Calculations on ErTaO4 (I41/amd) with r2SCAN meta-GGA yield a unit cell volume (Z = 4) of 342.5 Å³.

With PBE+U, we obtain for hexagonal Ba<sub>3</sub>B<sub>2</sub>V<sub>3</sub>O<sub>12</sub> (P-62m) a cell volume (20 atoms) of 258.2 Å³.